First-principles data

With HISS, we obtain for hexagonal LaAgGa in P63/mmc, no. 194 a unit cell volume (6 atoms) of 146.8 Å³ and a volume per atom of 24.47 Å³.

With r2SCAN+rVV10, we obtain for trigonal LaAlSiTe in P-3m1, no. 164 a unit cell volume of 228.9 Å³, a number of atoms in the cell of 8 and a volume per atom of 28.61 Å³.

Calculations on Mn2GeSe4 in P-42m with PBE yield a unit cell volume of 178.2 Å³ and a number of atoms in the cell of 7.

Calculations on orthorhombic MoCr2Ge in Ama2, no. 40 with r2SCAN yield a unit cell volume (Z = 4) of 206.9 Å³.

With CHGNet 0.3.0 (machine-learned potential), we obtain for rhombohedral Pt3Fe in R-3m, no. 166 a unit cell volume (hexagonal axes, 12 atoms) of 176.3 Å³.

With HSE06, we obtain for trigonal SrMgAu2Si2 in P-3m1, no. 164 a unit cell volume (Z = 1) of 121.8 Å³.

Calculations on trigonal dipotassium hexafluorotitanate (K2TiF6) in P-3m1, no. 164 with PBEsol yield a unit cell volume of 131.1 Å³ and a number of atoms in the cell of 9.

Calculations on fcc praseodymium with r2SCAN+rVV10 yield a unit cell volume of 143.1 Å³ and a number of atoms in the cell of 4.